DFT results

At the r²SCAN level, Ba3SrSi8O8N8 (No. 1) shows an average net Bader charge per Ba atom of 1.62 e, an average net Bader charge per Sr atom of 1.66 e, an average net Bader charge per Si atom of 3.23 e, an average net Bader charge per O atom of -1.62 e and an average net Bader charge per N atom of -2.42 e.
According to r²SCAN, intermetallic CaPd4 (No. 74) has an average net Bader charge per Ca atom of 1.35 e and an average net Bader charge per Pd atom of -0.34 e.
According to r²SCAN, intermetallic Y4PdIn12 (No. 229) has an average net Bader charge per Y atom of 1.51 e, an average net Bader charge per Pd atom of -0.84 e and an average net Bader charge per In atom of -0.43 e.
At the r2SCAN+rVV10 level, Y6PtGe2Se3 (No. 12) shows an average net Bader charge per Y atom of 1.77 e, an average net Bader charge per Pt atom of -2.05 e, an average net Bader charge per Ge atom of -2.05 e and an average net Bader charge per Se atom of -1.49 e.
At the r²SCAN level, RbSnPO4 (P21/m) shows an average net Bader charge per Rb atom of 0.89 e, an average net Bader charge per Sn atom of 1.42 e, an average net Bader charge per P atom of 3.85 e and an average net Bader charge per O atom of -1.54 e.
According to r²SCAN, intermetallic NiAuSn4 (No. 14) has an average net Bader charge per Ni atom of -0.65 e, an average net Bader charge per Au atom of -0.83 e and an average net Bader charge per Sn atom of 0.37 e.
At the r²SCAN level, sodium lithium protactinium sulfide (NaLi3Pa2S6) (No. 12) shows an average net Bader charge per Na atom of 0.85 e, an average net Bader charge per Li atom of 0.91 e, an average net Bader charge per Pa atom of 2.18 e and an average net Bader charge per S atom of -1.32 e.
At the r²SCAN level, TlTa(PO4)2 (No. 12) shows an average net Bader charge per Tl atom of 0.89 e, an average net Bader charge per Ta atom of 3.16 e, an average net Bader charge per P atom of 3.89 e and an average net Bader charge per O atom of -1.48 e.
At the r²SCAN level, erbium oxyselenide (No. 164) shows an average net Bader charge per Er atom of 2.09 e, an average net Bader charge per O atom of -1.42 e and an average net Bader charge per Se atom of -1.34 e.
According to r²SCAN, Mg3Rh2PdSn3 (P-62m) has an average net Bader charge per Mg atom of 1.59 e, an average net Bader charge per Rh atom of -1.22 e, an average net Bader charge per Pd atom of -1.84 e and an average net Bader charge per Sn atom of -0.16 e.
At the r²SCAN level, intermetallic Ca8CuZn2 (No. 8) shows an average net Bader charge per Ca atom of 1.05 e, an average net Bader charge per Cu atom of -2.73 e and an average net Bader charge per Zn atom of -2.71 e.
At the r2SCAN+U level, copper tungstate (No. 2) shows an average net Bader charge per Cu atom of 1.30 e, an average net Bader charge per W atom of 3.12 e and an average net Bader charge per O atom of -1.11 e.
According to r²SCAN, intermetallic MoCo2Rh (No. 63) has an average net Bader charge per Mo atom of 0.80 e, an average net Bader charge per Co atom of -0.06 e and an average net Bader charge per Rh atom of -0.68 e.
According to r²SCAN, lithium aluminum chloride (Li5AlCl8) (No. 65) has an average net Bader charge per Li atom of 0.91 e, an average net Bader charge per Al atom of 2.47 e and an average net Bader charge per Cl atom of -0.88 e.
According to r2SCAN+rVV10, potassium cerium telluride (KCeTe4) (No. 125) has an average net Bader charge per K atom of 0.80 e, an average net Bader charge per Ce atom of 1.66 e and an average net Bader charge per Te atom of -0.62 e.
At the r2SCAN+rVV10 level, C5H9Cl2N3 (No. 14) shows an average net Bader charge per C atom of 0.30 e, an average net Bader charge per H atom of 0.34 e, an average net Bader charge per N atom of -1.02 e and an average net Bader charge per Cl atom of -0.76 e.